First-principles data

Calculations on AuSb2 [No. 205] with r²SCAN yield a unit cell volume (Z = 4) of 305.4 Å³ and a volume per atom of 25.45 Å³.
Calculations on rock-salt SnAs with GGA-PBEsol yield a volume of the unit cell (8 atoms) of 186.7 Å³.
Calculations on Co2SnSeS2 [No. 12] with r²SCAN+rVV10 yield a unit cell volume (24 atoms) of 397.1 Å³.
Calculations on zinc-blende CdTe [No. 216] with RPBE yield a volume of the unit cell (8 atoms) of 299.5 Å³ and a volume per atom of 37.43 Å³.
Calculations on Ba6GaBi2 [P-62m] with GGA-PBEsol yield a volume of the unit cell of 374.4 Å³, a number of atoms in the cell of 9 and a volume per atom of 41.60 Å³.
Calculations on RhLa4Te3 [No. 13] with r²SCAN+rVV10 yield a volume of the unit cell of 522.7 Å³ and a number of atoms in the cell of 16.
Calculations on BaAs2F12 [No. 2] with r²SCAN+rVV10 yield a volume of the conventional unit cell of 195.2 Å³ and a number of atoms in the cell of 15.
With LDA, we obtain for hcp Ru [No. 194] a volume of the unit cell (2 atoms) of 26.29 Å³.
With r²SCAN, we obtain for PbMgAg2 [No. 194] a unit cell volume of 179.3 Å³ and a number of atoms in the cell of 8.
With HSE, we obtain for La2Pd2ZnSn [Pmc21] a unit cell volume (12 atoms) of 277.9 Å³.
With r²SCAN, we obtain for Mg3Sb2O8 [R-3m] a unit cell volume (hexagonal axes, 39 atoms) of 465.3 Å³.
With HSE03, we obtain for Zn2SrP2 [No. 139] a unit-cell volume (10 atoms) of 202.7 Å³ and a volume per atom of 20.27 Å³.
Calculations on RhRbCs2Cl6 [No. 225] with PET-OMAD-S+D3(BJ) (machine-learned potential) yield a conventional cell volume (40 atoms) of 1165 Å³.
Calculations on AlNb4Te8 [No. 216] with SevenNet-l3i5 (machine-learned potential) yield a volume of the unit cell (Z = 4) of 1434 Å³.
Calculations on VRu2O7 [No. 14] with r²SCAN+rVV10 yield a cell volume V (40 atoms) of 430.4 Å³.
With GGA-PBEsol, we obtain for Bi2AlGaO6 [Cm] a conventional cell volume of 247.9 Å³ and a number of formula units Z of 2.
Calculations on PdRu2Si2 [No. 127] with PET-OMat-S (machine-learned potential) yield a unit cell volume (Z = 2) of 136.0 Å³.
Calculations on Ti8Ge [No. 139] with r²SCAN yield a unit cell volume (18 atoms) of 301.7 Å³ and a volume per atom of 16.76 Å³.
Calculations on CdF2·H2O [P21] with r²SCAN+rVV10 yield a cell volume of 121.8 Å³ and a number of atoms in the cell of 12.
Calculations on Rb4HICl2 [Cmmm] with r²SCAN yield a conventional cell volume of 595.5 Å³, a number of formula units Z of 2 and a volume per atom of 37.22 Å³.
Calculations on Cd2BaN2 [No. 164] with BEEF-vdW yield a unit-cell volume of 94.23 Å³, a number of formula units Z of 1 and a volume per atom of 18.85 Å³.
Calculations on AlCo3 [No. 164] with MACE-MPA-0 (machine-learned potential) yield a conventional cell volume of 46.65 Å³ and a number of atoms in the cell of 4.
With r²SCAN+rVV10, we obtain for ZnCuAgSiTe4 [No. 82] a volume of the unit cell of 443.0 Å³ and a number of atoms in the cell of 16.
With PET-OMat-S (machine-learned potential), we obtain for Ga4NP2As [P-4m2] a unit cell volume of 151.2 Å³, a number of formula units Z of 1 and a volume per atom of 18.90 Å³.
Calculations on Ga2In3P4Sb [No. 8] with GGA-PBEsol yield a unit-cell volume of 496.0 Å³, a number of formula units Z of 2 and a volume per atom of 24.80 Å³.
Calculations on BiSnAu [No. 5] with TM yield a unit-cell volume of 314.0 Å³ and a number of atoms in the cell of 12.
With r²SCAN, we obtain for Pb3As2O8 [No. 14] a unit-cell volume (26 atoms) of 400.1 Å³.
With Stillinger-Weber (force field), we obtain for Cd3ZnS4 [R3m] a unit cell volume (hexagonal axes) of 562.3 Å³ and a number of formula units Z of 3.
Calculations on Al2YSi2 [No. 164] with GGA-PBE yield a unit cell volume (Z = 1) of 100.6 Å³.
Calculations on Sn2Si2CGe3 [No. 35] with GGA-PBEsol yield a unit cell volume (16 atoms) of 338.1 Å³ and a volume per atom of 21.13 Å³.
With GGA-PBEsol, we obtain for V3Zn [Pmm2] a volume of the conventional unit cell (4 atoms) of 52.63 Å³.
With HISS, we obtain for ZnAgNaSiTe4 [No. 82] a unit-cell volume (Z = 2) of 500.4 Å³.